Calculated properties

Calculations on CsSbTeO6 (space group P312) with DFT (r2SCAN) yield an energy above hull (E_hull) of 34 meV/atom, a cohesive energy per atom of 4.00 eV/atom, a mass per unit volume of 4.84 g/cc and a heat of formation with spin-orbit effects included of -1.482 eV/atom. With DFT (r2SCAN), we obtain for Cu2Mg3Si4O14 (space group C2/c) an energy above hull (E_hull) of 104 meV/atom, a cohesive energy per atom of 5.53 eV/atom and a mass per unit volume of 3.43 g/cc. Calculations on C6H11AlCl2O (space group P-1) with r²SCAN+rVV10 yield an energy above hull (E_hull) of 59 meV/atom, a cohesive energy per atom of 4.41 eV/atom and a mass per unit volume of 1.54 g/cc. With r²SCAN+rVV10, we obtain for MgSe2 (space group C2/m) an energy above hull (E_hull) of 130 meV/atom, a cohesive energy per atom of 3.28 eV/atom and a mass per unit volume of 4.15 g/cc. With DFT (r2SCAN), we obtain for alpha-NaFeO2-type SrHfN2 (space group R-3m) an energy above hull (E_hull) of 17 meV/atom, a cohesive energy per atom of 6.03 eV/atom, a mass per unit volume of 8.56 g/cc and a heat of formation with spin-orbit effects included of -1.596 eV/atom. With DFT (r2SCAN), we obtain for cubic yttrium(III) oxide an energy above hull (E_hull) of 0.0 meV/atom, a cohesive energy per atom of 7.22 eV/atom and a mass per unit volume of 5.02 g/cc. When Y2O3 (Ia-3) is measured, the cohesive energy is 7.257 eV per atom (heats of formation) and the density is 5.03 g/cm³ (bcc). With r²SCAN+U, we obtain for Cs2AcNp2O7 (space group P2_1) an energy above hull (E_hull) of 27 meV/atom and a mass per unit volume of 7.75 g/cc. Calculations on Mg4Sb2O9 (space group P-3c1) with DFT (r2SCAN) yield an energy above hull (E_hull) of 0.0 meV/atom, a cohesive energy per atom of 4.87 eV/atom, a mass per unit volume of 4.98 g/cc and a heat of formation with spin-orbit effects included of -2.370 eV/atom. Calculations on CsLiNd2S4 (space group Cmcm) with r²SCAN+rVV10 (remark: 4f levels left out) yield an energy above hull (E_hull) of 0.0 meV/atom and a mass per unit volume of 4.36 g/cc. Calculations on Ce2SeF4 (space group R-3m) with r²SCAN+U yield an energy above hull (E_hull) of 0.0 meV/atom and a mass per unit volume of 6.29 g/cc. Calculations on RbLi6TaO6 (space group R-3m) with DFT (r2SCAN) yield an energy above hull (E_hull) of 0.0 meV/atom, a cohesive energy per atom of 4.89 eV/atom, a mass per unit volume of 4.73 g/cc and a heat of formation with spin-orbit effects included of -2.375 eV/atom. With DFT (r2SCAN), we obtain for Na5TlF8 (space group I-4) an energy above hull (E_hull) of 19 meV/atom, a cohesive energy per atom of 3.73 eV/atom, a mass per unit volume of 4.73 g/cc and a heat of formation with spin-orbit effects included of -2.683 eV/atom. Calculations on SrPt4P6 (space group C2/c) with DFT (r2SCAN) yield an energy above hull (E_hull) of 0.0 meV/atom, a cohesive energy per atom of 5.01 eV/atom, a mass per unit volume of 9.15 g/cc and a heat of formation with spin-orbit effects included of -0.914 eV/atom. With DFT (r2SCAN), we obtain for Cu2VO3(AsO4) (space group Cm) an energy above hull (E_hull) of 10 meV/atom, a cohesive energy per atom of 4.70 eV/atom and a mass per unit volume of 4.37 g/cc. Calculations on Zn2Fe3VO8 (space group C2/m) with r²SCAN+U yield an energy above hull (E_hull) of 0.0 meV/atom and a mass per unit volume of 5.28 g/cc. With DFT (r2SCAN), we obtain for Sc2WH6 (space group Fm-3m) an energy above hull (E_hull) of 78 meV/atom, a cohesive energy per atom of 3.79 eV/atom, a mass per unit volume of 5.92 g/cc and a heat of formation with spin-orbit effects included of -0.450 eV/atom.